Simulation summary

DFT-PBEsol predicts that Sn2CdMg2S5 [R3m, rhombohedral] has a calculated minimum direct band gap of 0.658 eV.